We ran HSE06 on a random alloy of Cu2.25Ag0.75PSe4 [Pmn21] and found that its theoretical fundamental gap including spin–orbit effects is 1.08 eV.

When Ca8CuSn2 [C2/m] is calculated with r2SCAN, the theoretical fundamental gap including spin–orbit effects is 0.00 eV.

When Ge2P2Se6 [R-3] is calculated with HSE06+D3, the theoretical fundamental gap including spin–orbit effects is 1.51 eV and the E_compound − E_competing phases is 47 meV per atom.

We ran r2SCAN on La2Pt4Ga3Si [P-4m2] and found that its theoretical fundamental gap including spin–orbit effects is 0.00 eV.

When ordered HgZr0.125Ti0.875O3 [R3] is calculated with r2SCANh, the theoretical fundamental gap including spin–orbit effects is 2.41 eV, the mass per unit volume is 8.59 g cm⁻³ and the E_compound − E_competing phases is 91 meV per atom.

We ran r2SCANh on ordered AlSb0.125As0.875 [F-43m] and found that its theoretical fundamental gap including spin–orbit effects is 1.67 eV, its mass per unit volume is 3.80 g cm⁻³ and its E_compound − E_competing phases is 22 meV per atom.

When Pd8SiTe2 [C2/m] is calculated with HSE06, the theoretical fundamental gap including spin–orbit effects is 0.00 eV.